compound  symmetry  functional  E(VB) − E(VB−1) [eV]
Cs3Na3MgBr8  R-3m, #166  r²SCAN+rVV10  0.00
BaSi7P10  P1, #1  r2SCAN  0.34
CaUO2(SeO3)2  P-1  r2SCAN  0.06
Na3GaP2  Ibam  r2SCAN  0.01